Simulation summary

SrPd2B2C (space group #139) | r2SCAN | energy above the convex hull: 49 meV per atom | cohesion energy: 5.43 eV atom⁻¹ | electronic density of states at the Fermi level N(E_F): 0.25 per eV per atom | bare linear specific-heat coefficient γ_b: 3.54 mJ/(mol K²) | crystallographic density D_x: 6.89 g/cm³
Au5Bi2Sb2 (space group #12) | r2SCAN+rVV10 | energy above the convex hull: 89 meV per atom | cohesion energy: 3.24 eV atom⁻¹ | electronic density of states at the Fermi level N(E_F): 0.36 per eV per atom | bare linear specific-heat coefficient γ_b: 7.56 mJ/(mol K²) | crystallographic density D_x: 12.5 g/cm³ | E_form (SOC): 0.089 eV atom⁻¹
VNi6Ir2 (space group #12) | r2SCAN | energy above the convex hull: 59 meV per atom | cohesion energy: 5.34 eV atom⁻¹ | electronic density of states at the Fermi level N(E_F): 0.86 per eV per atom | bare linear specific-heat coefficient γ_b: 18.18 mJ/(mol K²) | crystallographic density D_x: 12.46 g/cm³ | E_form (SOC): -0.141 eV atom⁻¹
Ba4AgAu2 (space group #62) | r2SCAN | energy above the convex hull: 26 meV per atom | cohesion energy: 3.07 eV atom⁻¹ | electronic density of states at the Fermi level N(E_F): 0.59 per eV per atom | bare linear specific-heat coefficient γ_b: 9.80 mJ/(mol K²) | crystallographic density D_x: 6.01 g/cm³ | E_form (SOC): -0.515 eV atom⁻¹
UHO (space group F-43m) | r2SCAN | energy above the convex hull: 62 meV per atom | cohesion energy: 5.54 eV atom⁻¹ | electronic density of states at the Fermi level N(E_F): 0.49 per eV per atom | bare linear specific-heat coefficient γ_b: 3.42 mJ/(mol K²) | crystallographic density D_x: 10.39 g/cm³ | E_form (SOC): -1.977 eV atom⁻¹
Dy3Ag4Sn4 (space group Immm) | r2SCAN (remark: 4f levels left out) | energy above the convex hull: 9 meV per atom | electronic density of states at the Fermi level N(E_F): 0.21 per eV per atom | bare linear specific-heat coefficient γ_b: 5.3 mJ/(mol K²) | crystallographic density D_x: 9.13 g/cm³ | E_form (SOC): -0.535 eV atom⁻¹
Ag6TeS2 (space group #12) | r2SCAN+rVV10 | energy above the convex hull: 125 meV per atom | cohesion energy: 3.05 eV atom⁻¹ | electronic density of states at the Fermi level N(E_F): 0.014 per eV per atom | bare linear specific-heat coefficient γ_b: 0.27 mJ/(mol K²) | crystallographic density D_x: 6.40 g/cm³ | E_form (SOC): 0.030 eV atom⁻¹
Na4AuSn (space group Fmmm) | r2SCAN | energy above the convex hull: 17 meV per atom | cohesion energy: 2.10 eV atom⁻¹ | electronic density of states at the Fermi level N(E_F): 0.38 per eV per atom | bare linear specific-heat coefficient γ_b: 5.34 mJ/(mol K²) | crystallographic density D_x: 4.44 g/cm³ | E_form (SOC): -0.268 eV atom⁻¹
TaNb3 (space group Fm-3m) | r2SCAN | energy above the convex hull: 7 meV per atom | cohesion energy: 6.81 eV atom⁻¹ | electronic density of states at the Fermi level N(E_F): 1.38 per eV per atom | bare linear specific-heat coefficient γ_b: 12.96 mJ/(mol K²) | crystallographic density D_x: 10.58 g/cm³ | E_form (SOC): 0.002 eV atom⁻¹
Ta2RhPd (space group #139) | r2SCAN | energy above the convex hull: 70 meV per atom | cohesion energy: 6.75 eV atom⁻¹ | electronic density of states at the Fermi level N(E_F): 0.72 per eV per atom | bare linear specific-heat coefficient γ_b: 6.76 mJ/(mol K²) | crystallographic density D_x: 15.01 g/cm³ | E_form (SOC): -0.389 eV atom⁻¹
YMg4Pt15 (space group #123) | r2SCAN | energy above the convex hull: 9 meV per atom | cohesion energy: 5.51 eV atom⁻¹ | electronic density of states at the Fermi level N(E_F): 0.91 per eV per atom | bare linear specific-heat coefficient γ_b: 43.2 mJ/(mol K²) | crystallographic density D_x: 16.59 g/cm³ | E_form (SOC): -0.672 eV atom⁻¹
Sc13Ni6In (space group #166) | r2SCAN | energy above the convex hull: 0.0 meV per atom | cohesion energy: 4.51 eV atom⁻¹ | electronic density of states at the Fermi level N(E_F): 0.93 per eV per atom | bare linear specific-heat coefficient γ_b: 43.6 mJ/(mol K²) | crystallographic density D_x: 4.55 g/cm³
ErZn11Al (space group #12) | r2SCAN | energy above the convex hull: 7 meV per atom | electronic density of states at the Fermi level N(E_F): 0.21 per eV per atom | bare linear specific-heat coefficient γ_b: 6.5 mJ/(mol K²) | crystallographic density D_x: 7.70 g/cm³
Mo2Pd6Ag (space group #187) | r2SCAN | energy above the convex hull: 71 meV per atom | cohesion energy: 4.31 eV atom⁻¹ | electronic density of states at the Fermi level N(E_F): 0.76 per eV per atom | bare linear specific-heat coefficient γ_b: 16.20 mJ/(mol K²) | crystallographic density D_x: 11.23 g/cm³
TiMoSn4 (space group #140) | r2SCAN | energy above the convex hull: 27 meV per atom | cohesion energy: 3.99 eV atom⁻¹ | electronic density of states at the Fermi level N(E_F): 0.32 per eV per atom | bare linear specific-heat coefficient γ_b: 4.50 mJ/(mol K²) | crystallographic density D_x: 7.90 g/cm³ | E_form (SOC): -0.098 eV atom⁻¹
HfNb15 (space group #221) | r2SCAN | energy above the convex hull: 20 meV per atom | cohesion energy: 6.41 eV atom⁻¹ | electronic density of states at the Fermi level N(E_F): 1.46 per eV per atom | bare linear specific-heat coefficient γ_b: 55.2 mJ/(mol K²) | crystallographic density D_x: 8.93 g/cm³ | E_form (SOC): 0.020 eV atom⁻¹
Ta4CSe5 (space group #12) | r2SCAN | energy above the convex hull: 22 meV per atom | cohesion energy: 6.08 eV atom⁻¹ | electronic density of states at the Fermi level N(E_F): 0.21 per eV per atom | bare linear specific-heat coefficient γ_b: 4.8 mJ/(mol K²) | crystallographic density D_x: 9.69 g/cm³ | E_form (SOC): -0.870 eV atom⁻¹
MgZnAl3 (space group #11) | r2SCAN | energy above the convex hull: 106 meV per atom | cohesion energy: 2.74 eV atom⁻¹ | electronic density of states at the Fermi level N(E_F): 0.35 per eV per atom | bare linear specific-heat coefficient γ_b: 4.15 mJ/(mol K²) | crystallographic density D_x: 3.24 g/cm³
TaNb5Te12 (space group #12) | r2SCAN+rVV10 | energy above the convex hull: 36 meV per atom | cohesion energy: 4.51 eV atom⁻¹ | electronic density of states at the Fermi level N(E_F): 0.57 per eV per atom | bare linear specific-heat coefficient γ_b: 24.1 mJ/(mol K²) | crystallographic density D_x: 7.32 g/cm³ | E_form (SOC): -0.488 eV atom⁻¹
ZrNi2Au (space group I-4m2) | r2SCAN | energy above the convex hull: 79 meV per atom | cohesion energy: 5.02 eV atom⁻¹ | electronic density of states at the Fermi level N(E_F): 0.30 per eV per atom | bare linear specific-heat coefficient γ_b: 2.80 mJ/(mol K²) | crystallographic density D_x: 11.51 g/cm³ | E_form (SOC): -0.440 eV atom⁻¹
Nb2Ni3Pt4 (space group #12) | r2SCAN | energy above the convex hull: 53 meV per atom | cohesion energy: 6.03 eV atom⁻¹ | electronic density of states at the Fermi level N(E_F): 0.61 per eV per atom | bare linear specific-heat coefficient γ_b: 12.96 mJ/(mol K²) | crystallographic density D_x: 14.95 g/cm³ | E_form (SOC): -0.518 eV atom⁻¹
ScNiCu2 (space group #119) | r2SCAN | energy above the convex hull: 88 meV per atom | cohesion energy: 4.34 eV atom⁻¹ | electronic density of states at the Fermi level N(E_F): 0.40 per eV per atom | bare linear specific-heat coefficient γ_b: 3.80 mJ/(mol K²) | crystallographic density D_x: 7.22 g/cm³
Ru3Ir (space group P63/mmc) | r2SCAN | energy above the convex hull: 0.0 meV per atom | cohesion energy: 6.56 eV atom⁻¹ | electronic density of states at the Fermi level N(E_F): 0.74 per eV per atom | bare linear specific-heat coefficient γ_b: 7.00 mJ/(mol K²) | crystallographic density D_x: 15.06 g/cm³ | E_form (SOC): -0.062 eV atom⁻¹
CaFeAuP (space group #129) | r2SCAN | energy above the convex hull: 28 meV per atom | cohesion energy: 4.12 eV atom⁻¹ | electronic density of states at the Fermi level N(E_F): 0.38 per eV per atom | bare linear specific-heat coefficient γ_b: 3.60 mJ/(mol K²) | crystallographic density D_x: 7.18 g/cm³ | E_form (SOC): -0.737 eV atom⁻¹